compound	symmetry	system	method	remark	result
MoNiB$_{2}$ (molybdenum nickel boride)	P2$_{1}$/m, monoclinic	neutral H in an interstitial position (H$_\text{i}$), 32-atom cell	DFT-r2SCAN	-	N(E) within ~0.4 eV of E$_{F}$ 0.266 states/eV per atom
Fe$_{5}$CoAl$_{2}$ intermetallic	Pbam, orthorhombic	-	LAK	-	N(E) within ~0.4 eV of E$_{F}$ 0.429 states/eV per atom; spin polarization near the Fermi level -32.00 %; largest on-site spin moment 2.944 μ_B
LaNiN	P42/mmc	-	DFT-r2SCAN	-	N(E) within ~0.4 eV of E$_{F}$ 0.474 states/eV per atom
Hf4AlP	I422	Ti substituting for Hf, 1 in 16	optPBE-vdW	-	N(E) within ~0.4 eV of E$_{F}$ 0.516 states/eV per atom
Ba$_{3}$YHf$_{2}$O$_{9}$ (barium yttrium hafnium oxide)	P$\bar{3}$m1, trigonal	neutral Hf monovacancy (V$_\text{Hf}$), 30-atom cell	HISS+SOC	-	N(E) within ~0.4 eV of E$_{F}$ 0.507 states/eV per atom
molybdenum disilicide	Pnma, orthorhombic	Al-for-Si substitution (Al$_\text{Si}$) (10-fold site), 1 in 16	DFT-PBEsol	-	N(E) within ~0.4 eV of E$_{F}$ 0.164 states/eV per atom
MoAl5	R-3c	Bi substituting for Al (next to 10 Al and 2 Mo), 10% Bi	DFT-r2SCAN	-	N(E) within ~0.4 eV of E$_{F}$ 0.392 states/eV per atom
Ba$_{2}$TiNbO$_{6}$ (barium titanium niobium oxide)	P4/mmm, tetragonal	-	DFT-PBEsol	-	N(E) within ~0.4 eV of E$_{F}$ 0.198 states/eV per atom
YMnGe (yttrium manganese germanide)	Pnma, orthorhombic	-	DFT-PBEsol	-	N(E) within ~0.4 eV of E$_{F}$ 0.794 states/eV per atom; largest on-site spin moment 3.075 μ_B
Zr$_{4}$Ta$_{2}$SiC$_{4}$	C2/m, monoclinic	at 8 GPa	DFT-r2SCAN	-	N(E) within ~0.4 eV of E$_{F}$ 0.312 states/eV per atom
ScV$_{3}$B$_{8}$ (scandium vanadium boride)	P6/mmm, hexagonal	neutral vanadium on the Sc site, 48-atom cell	optB86b-vdW	-	N(E) within ~0.4 eV of E$_{F}$ 0.374 states/eV per atom
TaPd2	Cmcm	-	HISS	doubtful	N(E) within ~0.4 eV of E$_{F}$ 0.298 states/eV per atom